Computed values

Compound	Symmetry	Method	Remark	Result
L21 GaCrCo₂	-	DFT (PBEsol)	-	magnetic moment 3.01 μB/formula unit
Mn₅Si	Cmmm, No. 65	AM05	-	magnetic moment 3.17 μB per formula unit
Mn₃Zr₂Sb₄	P2/m, No. 10	DFT (PBE)	another spin order may be lower	net moment per formula unit 7.91 μB
Nb₂ZnBa₃O₉	P3̄m1, No. 164	DFT (r2SCAN)	-	total magnetic moment 0.00 μB per formula unit
Zn₁₅Cd₂La₂	R3̄m, No. 166	DFT (r2SCAN)	-	total magnetic moment per formula unit 0.00 μ_B
MgZnAlO₅B	Pmc2₁, No. 26	DFT (r2SCAN)	-	total spin moment 0.00 μB/formula unit
grattarolaite (Fe₃PO₇)	-	DFT-LDA	not the ground state	total magnetic moment 15.00 μB per formula unit
NiO₂H	Cm, No. 8	r2SCAN+rVV10	the magnetic order is undecided	net moment per formula unit 1.0 μB
Ni₅Ba₆O₁₅	R32, No. 155	DFT (PBEsol)	-	net moment 2.09 μB/formula unit
In₃ZnNi₁₂	P4/mmm, No. 123	DFT (r2SCAN)	-	net magnetic moment 4.27 μB/formula unit
GaCd₂LiS₄	I4̄, No. 82	r2SCANh	-	magnetic moment 0.00 μB/formula unit
Zn₂SeS	P4̄m2, No. 115	DFT (r2SCAN)	-	magnetic moment 0.00 μB/formula unit